{"formula": "30 nm of Ge with 2×10¹⁹ cm⁻³ P on 1×10¹⁷ cm⁻³ Ga, after 4000 s at 550 °C", "xc": "r²SCAN solubilities by mass action, with pair-diffusion equations", "active surface dopant concentration Ns [10¹⁹ cm⁻³]": 1.58}